Calculated properties

compound  space group  theory  remark  result
Bi7Ta3O18  No. 12  r²SCAN  -  cell volume (Z = 4) 1634 Å³
MgGaAlS3Se  No. 8  MACE-MPA-0 (machine-learned potential)  -  unit cell volume 660.0 Å³; number of atoms in the cell 28; volume per atom 23.57 Å³
Fe3CoPd4Ni4  Pmm2  MACE-MPA-0 (machine-learned potential)  -  cell volume 154.8 Å³; number of formula units Z 1
Sb2Al3PAs4  No. 44  GGA-PBEsol  -  unit cell volume 520.7 Å³; number of atoms in the cell 20
Pd7Te3  No. 12  r²SCAN  -  cell volume (20 atoms) 358.4 Å³
SrBaNBr  No. 166  r²SCAN  -  volume of the unit cell (hexagonal axes) 643.6 Å³; number of atoms in the cell 24
MoFeCoPb  No. 216  HSE  doubtful  unit cell volume 249.6 Å³; number of formula units Z 4
Cu2HgSnSe3S  No. 8  GGA-PBEsol  -  unit-cell volume (16 atoms) 374.3 Å³